First-principles data

Calculations on Ni₂FeSe₆ in C2/m with r2SCAN+rVV10 yield an occupation n_3d per Ni atom of 8.6, a DOS-weighted average of E − EF over occupied Ni 3d states of -2.89 eV, an occupation n_3d per Fe atom of 6.5, a DOS-weighted average of E − EF over occupied Fe 3d states of -3.06 eV, an occupation n_4p per Se atom of 4.4 and a DOS-weighted average of E − EF over occupied Se 4p states of -3.70 eV. Calculations on CaCu5-type YFe₅ in P6/mmm with r2SCAN yield an occupation n_4d per Y atom of 2.3, a DOS-weighted average of E − EF over occupied Y 4d states of -2.21 eV, an occupation n_3d per Fe atom of 6.7 and a DOS-weighted average of E − EF over occupied Fe 3d states of -2.41 eV.